{"formula": "ZnPdO3", "sg": "R-3", "xc": "r2SCAN meta-GGA", "constant-volume heat capacity at 50 K [J/(mol K)]": 12.5, "constant-volume heat capacity at 100 K [J/(mol K)]": 36.0, "constant-volume heat capacity at 200 K [J/(mol K)]": 73.0, "constant-volume heat capacity at 298 K [J/(mol K)]": 94.0, "constant-volume heat capacity at 600 K [J/(mol K)]": 115.5, "constant-volume heat capacity at 1000 K [J/(mol K)]": 121.0}
{"formula": "Ca4Ag5Au2", "sg": "P2/m", "xc": "r2SCAN meta-GGA", "convex hull distance ΔE_hull [meV atom⁻¹]": 63, "cohesive energy per atom [eV/atom]": 3.09, "Fermi-level density of states [per eV per atom]": 0.35, "Sommerfeld parameter γ from the bare DOS at EF [mJ/(mol K²)]": 9.1, "density [g/cm³]": 6.97, "DFT+SOC formation energy [eV/atom]": -0.412}
{"formula": "zirconium monosilicide (ZrSi)", "sg": "Fm-3m", "experiment": "ZrSi (phase not stated): linear thermal expansion coefficient 8.3 10⁻⁶/K", "xc": "r2SCAN meta-GGA", "directionally averaged linear coefficient of thermal expansion (CTE) at 300 K [10⁻⁶/K]": 7.055, "Grüneisen parameter at 300 K": 1.315, "heat capacity at constant pressure (300 K) [J/(mol K)]": 44.76, "third-law entropy at 298.15 K [J/(mol K)]": 50.36}
{"formula": "Co5Pt6Ni", "sg": "Immm", "xc": "PBEsol+DMFT", "electronic specific-heat coefficient γ [mJ/(mol K²)]": 204.0}
{"formula": "MnRu2Ir5", "sg": "I4/mmm", "xc": "r2SCAN meta-GGA", "convex hull distance ΔE_hull [meV atom⁻¹]": 14, "cohesive energy per atom [eV/atom]": 6.57, "Fermi-level density of states [per eV per atom]": 0.78, "Sommerfeld parameter γ from the bare DOS at EF [mJ/(mol K²)]": 14.80, "density [g/cm³]": 18.18, "DFT+SOC formation energy [eV/atom]": -0.145}
{"formula": "YV2Al4 (1 0 1) surface", "sg": "I4/mmm", "case": "film thickness 4.1 Å", "xc": "PBEsol+DMFT", "electronic specific-heat coefficient γ [mJ/(mol K²)]": 47.593}
{"formula": "Gd4TiO4Te4", "sg": "C2/m", "xc": "r2SCAN meta-GGA", "convex hull distance ΔE_hull [meV atom⁻¹]": 0.0, "cohesive energy per atom [eV/atom]": 5.82, "Fermi-level density of states [per eV per atom]": 0.07, "Sommerfeld parameter γ from the bare DOS at EF [mJ/(mol K²)]": 2.3, "density [g/cm³]": 7.26, "DFT+SOC formation energy [eV/atom]": -2.650}
{"formula": "Ta4CoP", "sg": "P4/mcc", "xc": "PBEsol+DMFT", "electronic specific-heat coefficient γ [mJ/(mol K²)]": 10.164}
{"formula": "CdZn4O5", "sg": "I-4m2", "xc": "r2SCAN meta-GGA", "lattice vibrational entropy at 50 K [J/(mol K)]": 27, "lattice vibrational entropy at 100 K [J/(mol K)]": 75, "lattice vibrational entropy at 200 K [J/(mol K)]": 165, "lattice vibrational entropy at 298 K [J/(mol K)]": 239, "lattice vibrational entropy at 600 K [J/(mol K)]": 394, "lattice vibrational entropy at 1000 K [J/(mol K)]": 517}
{"formula": "ScZnInSn", "sg": "Pmmm", "xc": "r2SCAN meta-GGA", "convex hull distance ΔE_hull [meV atom⁻¹]": 47, "cohesive energy per atom [eV/atom]": 3.13, "Fermi-level density of states [per eV per atom]": 0.45, "Sommerfeld parameter γ from the bare DOS at EF [mJ/(mol K²)]": 4.28, "density [g/cm³]": 6.90, "DFT+SOC formation energy [eV/atom]": -0.346}
{"formula": "Mn2I3Br3", "sg": "Pm", "xc": "r²SCAN+U+rVV10", "convex hull distance ΔE_hull [meV atom⁻¹]": 189, "Fermi-level density of states [per eV per atom]": 0.37, "Sommerfeld parameter γ from the bare DOS at EF [mJ/(mol K²)]": 6.96, "density [g/cm³]": 4.77, "DFT+SOC formation energy [eV/atom]": -0.679}
{"formula": "ScCo6Ge6", "sg": "P-62m", "xc": "r2SCAN meta-GGA", "convex hull distance ΔE_hull [meV atom⁻¹]": 31, "cohesive energy per atom [eV/atom]": 4.49, "Fermi-level density of states [per eV per atom]": 0.31, "Sommerfeld parameter γ from the bare DOS at EF [mJ/(mol K²)]": 9.6, "density [g/cm³]": 8.31}
{"formula": "NbTiPtSe6", "sg": "P3m1", "xc": "PBEsol+DMFT", "electronic specific-heat coefficient γ [mJ/(mol K²)]": 8.784}
{"formula": "Sc3Pt4Al7", "sg": "C2/m", "xc": "r2SCAN meta-GGA", "convex hull distance ΔE_hull [meV atom⁻¹]": 56, "cohesive energy per atom [eV/atom]": 5.31, "Fermi-level density of states [per eV per atom]": 0.44, "Sommerfeld parameter γ from the bare DOS at EF [mJ/(mol K²)]": 14.6, "density [g/cm³]": 7.71, "DFT+SOC formation energy [eV/atom]": -1.020}
{"formula": "Ba4AgIn3", "sg": "P4/mmm", "xc": "r2SCAN meta-GGA", "convex hull distance ΔE_hull [meV atom⁻¹]": 56, "cohesive energy per atom [eV/atom]": 2.72, "Fermi-level density of states [per eV per atom]": 0.71, "Sommerfeld parameter γ from the bare DOS at EF [mJ/(mol K²)]": 13.44, "density [g/cm³]": 5.52}
{"formula": "Nb4GaC2", "sg": "R-3m", "xc": "r2SCAN meta-GGA", "convex hull distance ΔE_hull [meV atom⁻¹]": 71, "cohesive energy per atom [eV/atom]": 6.81, "Fermi-level density of states [per eV per atom]": 0.44, "Sommerfeld parameter γ from the bare DOS at EF [mJ/(mol K²)]": 7.21, "density [g/cm³]": 7.69}
{"formula": "Ca3NiIn3Sn2", "sg": "P-62m", "xc": "r2SCAN meta-GGA", "convex hull distance ΔE_hull [meV atom⁻¹]": 43, "cohesive energy per atom [eV/atom]": 3.27, "Fermi-level density of states [per eV per atom]": 0.27, "Sommerfeld parameter γ from the bare DOS at EF [mJ/(mol K²)]": 5.85, "density [g/cm³]": 5.68, "DFT+SOC formation energy [eV/atom]": -0.541}
{"formula": "VGe2", "sg": "I4/mmm", "xc": "PBEsol+DMFT", "electronic specific-heat coefficient γ [mJ/(mol K²)]": 3.627}
{"formula": "In7Ga4", "sg": "P-6m2", "xc": "r2SCAN meta-GGA", "cohesive energy per atom [eV/atom]": 2.50, "Fermi-level density of states [per eV per atom]": 0.40, "Sommerfeld parameter γ from the bare DOS at EF [mJ/(mol K²)]": 10.3, "density [g/cm³]": 6.78}
{"formula": "Rb2NaRuF6 (1 1 0) surface", "sg": "Fm-3m", "case": "film thickness 9.0 Å", "xc": "PBEsol+DMFT", "remark": "doubtful: the result may have an error that comes from the set-up or the analysis", "electronic specific-heat coefficient γ [mJ/(mol K²)]": 42.59}
{"formula": "CuTeSe", "sg": "P213", "xc": "r2SCAN meta-GGA", "convex hull distance ΔE_hull [meV atom⁻¹]": 74, "cohesive energy per atom [eV/atom]": 2.96, "Fermi-level density of states [per eV per atom]": 0.66, "Sommerfeld parameter γ from the bare DOS at EF [mJ/(mol K²)]": 4.68, "density [g/cm³]": 6.87, "DFT+SOC formation energy [eV/atom]": -0.062}
{"formula": "LuAl3O6", "sg": "C2/c", "xc": "PET-MAD, harmonic, at constant volume, on a structure that the potential relaxed and DFT didn't", "harmonic vibrational heat capacity at T = 298 K using a machine-learning force field (MLFF) [J/(mol K)]": 171}
{"formula": "La2Hf2O5Se2", "sg": "I4/mmm", "xc": "r2SCAN meta-GGA", "constant-volume heat capacity at 50 K [J/(mol K)]": 56, "constant-volume heat capacity at 100 K [J/(mol K)]": 132, "constant-volume heat capacity at 200 K [J/(mol K)]": 205, "constant-volume heat capacity at 298 K [J/(mol K)]": 234, "constant-volume heat capacity at 600 K [J/(mol K)]": 262, "constant-volume heat capacity at 1000 K [J/(mol K)]": 270}
{"formula": "BaLaPd10", "sg": "Pmmm", "xc": "r2SCAN meta-GGA", "convex hull distance ΔE_hull [meV atom⁻¹]": 0.0, "cohesive energy per atom [eV/atom]": 4.40, "Fermi-level density of states [per eV per atom]": 0.96, "Sommerfeld parameter γ from the bare DOS at EF [mJ/(mol K²)]": 27.1, "density [g/cm³]": 9.82}